amorphous SiBON (24.7 at.% Si, 12.2 at.% B, 54.3 at.% O and 8.8 at.% N); r2SCAN+rVV10 (remark: a learned potential made the glass); vibrational entropy at 300 K: 1.56 k_B per atom; zero-point energy: 114 meV/atom
Ho5Mg24 in I-43m; r2SCAN; energy above hull: 4 meV/atom; states at Fermi level: 0.61 per eV per atom; unenhanced Sommerfeld coefficient: 41.5 mJ/(mol K²); density: 3.32 g/cm³